First-principles data

[optB88-vdW] cubic KNbCl6 (#216): conventional cell volume (32 atoms) = 931.0 Å³
[DFT (PBEsol)] tetragonal Sr2PdAu5Ga2 (#99): conventional cell volume = 212.8 Å³, number of atoms in the cell = 10, volume per atom = 21.28 Å³
[PW91] face-centered cubic Al: conventional cell volume = 66.29 Å³, number of atoms in the cell = 4, volume per atom = 16.57 Å³
[DFT (PBEsol)] rhombohedral LiNbS3 (#148): conventional cell volume (hexagonal axes) = 569.6 Å³, number of formula units Z = 6